Compound; Symmetry; System; Functional; Remark; Result
Hf2TaGe2; P4/mbm, #127; -; DFT (r2SCAN); -; volume 17.9 Å³ per atom
alpha-Sn; Fd-3m; -0.5% biaxial strain in the (110) plane; GFN1-xTB (tight binding); -; lowest optical phonon at the zone centre (negative if imaginary) 214.6 cm⁻¹
tetradymite (Bi2Te2S); R-3m, #166; (0001) slab, Te-terminated, with Bi beneath; r2SCAN+rVV10; -; surface energy 0.15 J/m²
Ce2PdGa10; I4/mmm, #139; -; DFT (r2SCAN); -; formation energy -0.55 eV per atom
Sm2(SeO3)3; P-1, #2; -; hybrid DFT (HSE06); 4f levels left out; theoretical band gap 5.30 eV
La4CuGa; P2_1/m, #11; -; DFT (r2SCAN); -; density 6.62 g/cm³
Li3MnRhO6; C2, #5; -; r2SCAN+U; -; "energy above hull 76 meV/atom; density 4.37 g/cm³"
wolframite-type ScTaO4; P2/c; self-trapped hole; DFT (r2SCAN); -; "trapping energy 0.59 eV; level above valence band 1.75 eV; distortion energy 1.16 eV; hopping barrier 0.15 eV"